First-principles data

Task: estimate the r2SCAN meta-GGA result for La₂InAl₅ intermetallic (No. 38).
Answer: elastic stiffness C44 17.7 GPa, elastic stiffness C55 63.6 GPa and elastic stiffness C66 58.8 GPa

Task: estimate the r2SCAN meta-GGA result for Y₂CoAuAl₄ intermetallic (No. 38).
Answer: elastic stiffness C11 155 GPa, elastic stiffness C12 91.7 GPa, elastic stiffness C13 42.6 GPa, elastic stiffness C22 185 GPa, elastic stiffness C23 63.1 GPa and elastic stiffness C33 145 GPa

Task: estimate the r2SCAN meta-GGA result for HfNiRh₄Zn₂ intermetallic (No. 123).
Answer: elastic stiffness C11 336 GPa, elastic stiffness C12 114 GPa, elastic stiffness C13 163 GPa, elastic stiffness C33 292 GPa, elastic stiffness C44 113 GPa and elastic stiffness C66 65.0 GPa

Q: What does r2SCAN meta-GGA give for fresnoite-type barium titanium germanate (No. 100)?
A: The elastic stiffness C11 is 155 GPa, the elastic stiffness C12 is 91.9 GPa, the elastic stiffness C13 is 43.5 GPa, the elastic stiffness C33 is 89.3 GPa, the elastic stiffness C44 is -0.4 GPa and the elastic stiffness C66 is 54.8 GPa.

Q: What does r2SCAN meta-GGA give for gadolinium bismuth oxide (Gd₃BiO₇) (No. 2)?
A: The elastic stiffness C45 is 5.4 GPa, the elastic stiffness C46 is -0.8 GPa and the elastic stiffness C56 is 3.2 GPa.

Task: estimate the r²SCAN+rVV10 result for C₂₆H₂₂N₄O₆ (No. 2).
Answer: elastic stiffness C11 26.1 GPa, elastic stiffness C12 13.9 GPa, elastic stiffness C13 8.6 GPa, elastic stiffness C22 32.4 GPa, elastic stiffness C23 14.6 GPa and elastic stiffness C33 30.1 GPa

Q: What does r²SCAN+rVV10 give for C4H14Br2N2 (P21/c)?
A: The elastic stiffness C46 is -2.4 GPa.

Task: estimate the r2SCAN meta-GGA result for La2GaAl7 (P4mm).
Answer: elastic stiffness C11 101 GPa, elastic stiffness C12 55.5 GPa, elastic stiffness C13 59.8 GPa, elastic stiffness C33 119 GPa, elastic stiffness C44 37.3 GPa and elastic stiffness C66 47.6 GPa